DFT results

| Compound | Symmetry | Theory | Remark | Result |
|---|---|---|---|---|
| In2LaMg4 | P42/mnm | r2SCAN meta-GGA | elastically unstable | elastic constant C11 28.9 GPa; elastic constant C12 72.4 GPa; elastic constant C13 33.1 GPa; elastic constant C33 89.7 GPa; elastic constant C44 29.6 GPa; elastic constant C66 24.1 GPa |
| InSr6Zn | I4/mmm | r2SCAN meta-GGA | - | elastic constant C11 32.9 GPa; elastic constant C12 10.2 GPa; elastic constant C13 11.5 GPa; elastic constant C33 27.7 GPa; elastic constant C44 12.7 GPa; elastic constant C66 17.5 GPa |
| Al6Fe6Y | Immm | r2SCAN meta-GGA | - | elastic constant C44 57.2 GPa; elastic constant C55 96.9 GPa; elastic constant C66 62.0 GPa |
| C4H7ONICl | P-1 | r2SCAN+rVV10 | - | elastic constant C11 19.0 GPa; elastic constant C12 10.4 GPa; elastic constant C13 11.6 GPa; elastic constant C22 18.7 GPa; elastic constant C23 10.4 GPa; elastic constant C33 17.9 GPa |
| Ge2In4Sr3 | C2/m | r2SCAN meta-GGA | - | elastic constant C44 30.8 GPa; elastic constant C55 13.8 GPa; elastic constant C66 34.2 GPa; elastic constant C15 -4.5 GPa; elastic constant C25 -5.8 GPa; elastic constant C35 -8.8 GPa |
| AsNdPd | P63/mmc | r2SCAN meta-GGA | - | elastic constant C11 193 GPa; elastic constant C12 99.7 GPa; elastic constant C13 64.9 GPa; elastic constant C33 131 GPa; elastic constant C44 38.7 GPa |
| CoNbSi | Pnma | r2SCAN meta-GGA | - | elastic constant C11 407 GPa; elastic constant C12 160 GPa; elastic constant C13 134 GPa; elastic constant C22 365 GPa; elastic constant C23 175 GPa; elastic constant C33 409 GPa |
| Ba2F7Mn2O3P | P21/c | r2SCAN+U | - | elastic constant C46 1.5 GPa |
| CrMnTa | Imma | r2SCAN meta-GGA | - | elastic constant C44 80.1 GPa; elastic constant C55 89.0 GPa; elastic constant C66 87.7 GPa |
| AlB3F2O6Sr | P21/c | r2SCAN meta-GGA | - | elastic constant C46 29.7 GPa |
| Cs3O4Sb | Pnma | r2SCAN+rVV10 | - | elastic constant C44 13.7 GPa; elastic constant C55 10.8 GPa; elastic constant C66 14.7 GPa |
| Pd5Ge | C2/m | r2SCAN meta-GGA | - | elastic constant C44 68.5 GPa; elastic constant C55 34.5 GPa; elastic constant C66 61.3 GPa; elastic constant C15 -3.0 GPa; elastic constant C25 18.1 GPa; elastic constant C35 -1.5 GPa |
| GaNb6Sb | Pm-3 | r2SCAN meta-GGA | - | elastic constant C11 301 GPa; elastic constant C12 113 GPa; elastic constant C44 45.1 GPa |
| HfSnTi4 | P6/mmm | r2SCAN meta-GGA | - | elastic constant C11 199 GPa; elastic constant C12 58.2 GPa; elastic constant C13 47.9 GPa; elastic constant C33 281 GPa; elastic constant C44 43.8 GPa |
| Au2Ge2Sr3 | C2/m | r2SCAN meta-GGA | - | elastic constant C44 26.3 GPa; elastic constant C55 26.9 GPa; elastic constant C66 21.8 GPa; elastic constant C15 3.5 GPa; elastic constant C25 8.0 GPa; elastic constant C35 11.3 GPa |
| C7H10N2 | P21/c | r2SCAN+rVV10 | - | elastic constant C46 -2.8 GPa |
| AuBa2NRu | P4/mmm | r2SCAN+rVV10 | - | elastic constant C11 110 GPa; elastic constant C12 27.9 GPa; elastic constant C13 28.2 GPa; elastic constant C33 299 GPa; elastic constant C44 17.0 GPa; elastic constant C66 18.3 GPa |
| CaIn2PdPt | P4/nmm | r2SCAN meta-GGA | - | elastic constant C11 90.8 GPa; elastic constant C12 78.1 GPa; elastic constant C13 82.8 GPa; elastic constant C33 139 GPa; elastic constant C44 21.9 GPa; elastic constant C66 31.6 GPa |
| B4Cr3LaO12 | R32 | r2SCAN+U and HSE06 | - | elastic constant C11 362 GPa; elastic constant C12 176 GPa; elastic constant C13 119 GPa; elastic constant C33 209 GPa; elastic constant C44 68.0 GPa; elastic constant C14 40.0 GPa |
| Ag2Cr2TiSe6 | P-31m | r2SCAN meta-GGA | - | elastic constant C11 116 GPa; elastic constant C12 44.5 GPa; elastic constant C13 45.6 GPa; elastic constant C33 83.9 GPa; elastic constant C44 9.6 GPa; elastic constant C15 -3.7 GPa |
| Ag(AsF6)F | Imma | r2SCAN meta-GGA | - | elastic constant C44 7.7 GPa; elastic constant C55 4.7 GPa; elastic constant C66 1.9 GPa |
| AlCuYb | P-62m | r2SCAN meta-GGA | - | elastic constant C11 116 GPa; elastic constant C12 41.0 GPa; elastic constant C13 60.0 GPa; elastic constant C33 110 GPa; elastic constant C44 55.4 GPa |
| Au5Ca4Zn3 | Pm | r2SCAN meta-GGA | - | elastic constant C11 84.4 GPa; elastic constant C12 46.5 GPa; elastic constant C13 48.4 GPa; elastic constant C22 102 GPa; elastic constant C23 80.1 GPa; elastic constant C33 99.1 GPa |
| La5MgO16Re3 | P-1 | r2SCAN meta-GGA | - | elastic constant C11 244 GPa; elastic constant C12 115 GPa; elastic constant C13 111 GPa; elastic constant C22 240 GPa; elastic constant C23 114 GPa; elastic constant C33 195 GPa |
| dittmarite-type NH4CoPO4·H2O | - | r2SCAN+U+rVV10 | elastically unstable | elastic constant C44 24.4 GPa; elastic constant C55 -3.6 GPa; elastic constant C66 15.8 GPa |
| Sr8PtIn2 | C2/m | r2SCAN meta-GGA | - | elastic constant C44 14.2 GPa; elastic constant C55 8.0 GPa; elastic constant C66 15.8 GPa; elastic constant C15 -3.8 GPa; elastic constant C25 2.1 GPa; elastic constant C35 -3.1 GPa |
| Mo5V | Cmmm | r2SCAN meta-GGA | - | elastic constant C44 94.6 GPa; elastic constant C55 162 GPa; elastic constant C66 94.1 GPa |
| Ba4Bi3F17 | P1 | r2SCAN meta-GGA | - | elastic constant C44 31.0 GPa; elastic constant C55 39.6 GPa; elastic constant C66 33.0 GPa; elastic constant C14 1.6 GPa; elastic constant C15 -2.9 GPa; elastic constant C16 10.0 GPa |
| β-B4Gd2O9 | - | r2SCAN meta-GGA | - | elastic constant C24 -35.4 GPa; elastic constant C25 1.9 GPa; elastic constant C26 -11.6 GPa; elastic constant C34 -12.8 GPa; elastic constant C35 -5.1 GPa; elastic constant C36 -10.4 GPa |
| Zr5SnGe2 | I4/mcm | r2SCAN meta-GGA | - | elastic constant C11 234 GPa; elastic constant C12 69.6 GPa; elastic constant C13 81.6 GPa; elastic constant C33 174 GPa; elastic constant C44 72.6 GPa; elastic constant C66 75.2 GPa |
| Cl4Cs3NpO2 | C2/c | r2SCAN+rVV10 | - | elastic constant C46 2.3 GPa |
| (NH4)2Nd2(CO3)(C2O4)3·2H2O | P-1 | r2SCAN+rVV10 | - | elastic constant C24 6.0 GPa; elastic constant C25 -9.3 GPa; elastic constant C26 -3.8 GPa; elastic constant C34 -8.5 GPa; elastic constant C35 -0.4 GPa; elastic constant C36 -0.5 GPa |